Computed values

Within HSE06 + spin-orbit coupling, electron carriers in rhombohedral InGeTe3 in R-3, No. 148 is found to have a maximum PF/τ at 300 K of 16 ×10¹⁰ W/(m K² s), a maximum PF/τ at 600 K of 35 ×10¹⁰ W/(m K² s) and a maximum PF/τ at 900 K of 47 ×10¹⁰ W/(m K² s). Electron carriers in trigonal SrCa2N2 in P-3m1, No. 164 was studied in r²SCAN + spin-orbit coupling, where its peak thermoelectric power factor per relaxation time at 300 K for a thermopower magnitude of 100 μV/K or more equals 21 ×10¹⁰ W/(m K² s). Within HSE06 + spin-orbit coupling, electron carriers in orthorhombic PtSiSb in Pbca, No. 61 is found to have a maximum PF/τ at 300 K of 8.8 ×10¹⁰ W/(m K² s), a maximum PF/τ at 600 K of 25 ×10¹⁰ W/(m K² s) and a maximum PF/τ at 900 K of 44 ×10¹⁰ W/(m K² s). Electron carriers in monoclinic TeOF2 in P21, No. 4 was studied in HSE06 + spin-orbit coupling, where its maximum PF/τ at 300 K equals 5.8 ×10¹⁰ W/(m K² s), its maximum PF/τ at 600 K equals 13 ×10¹⁰ W/(m K² s) and its maximum PF/τ at 900 K equals 18 ×10¹⁰ W/(m K² s).